CaLaRu4Ge4 in P4/mmm, on the lattice of CaLaCo4Ge4 | PBEsol+DMFT | Sommerfeld coefficient: 17.10 mJ/(mol K²)